First-principles data

Crystal & Symmetry & Functional & Distance to the convex hull [meV per atom] & Cohesive energy per atom [eV atom⁻¹] & D(E$_{F}$) [per eV per atom] & Sommerfeld constant without mass enhancement [mJ/(mol K²)] & Mass per unit volume [g/cm^3] \\
\hline
orthorhombic BaMgAg$_{2}$ intermetallic & Pmmn & DFT-r2SCAN & 26 & 2.59 & 0.54 & 5.08 & 5.44 \\